| compound | symmetry | method | result |
|---|---|---|---|
| ordered Ba0.25Ca5.75ZrO8 | Cmmm, No. 65 | r2SCAN0 | cell volume (120 atoms) 1756 Å³ |
| SrPd2O4 | I41/a | r²SCAN | cell volume 371.3 Å³; number of atoms in the cell 28 |